| Compound | Space group | Functional | Remark | Result |
|---|---|---|---|---|
| HfCrAl | Imma | DFT-r2SCAN | - | net moment per formula unit 0.00 μB |
| antifluorite K2ReBr6 | Fm-3m | DFT-PBEsol | not the ground state | magnetic moment per formula unit 3.00 μB |
| CoFeBi2O8 | Cmmm | LAK | another spin order may be lower | total magnetic moment per formula unit 5.24 μB |
| LiPt4Be2 | P4/mmm | DFT-r2SCAN | - | net moment 0.00 μB/formula unit |
| Sr₂PuZrN₄ | #10 | DFT-r2SCAN | - | magnetic moment 4.0 μB per formula unit |
| Ni₄SiB | #174 | DFT-r2SCAN | - | net magnetic moment per formula unit 0.00 μB |
| FeTiCl₅ | #12 | r2SCAN+U+rVV10 | - | total magnetic moment 0.00 μB per formula unit |
| RbAlF₄ (rubidium tetrafluoroaluminate) | #123 | DFT-HSE06 | - | net magnetic moment per formula unit 0.00 μB |
| Mg₄NbRh₄Ga | #166 | DFT-r2SCAN | - | total spin moment 0.00 μB/formula unit |
| ThGaSi | #115 | DFT-r2SCAN | - | total spin moment 0.00 μB/formula unit |
| SrVF6 | R-3m | revPBE0 | another spin order may be lower | net moment 1.00 μB/formula unit |
| VI₂ (vanadium(II) iodide) | #166 | r2SCAN+rVV10 | - | net magnetic moment per formula unit 0.00 μB |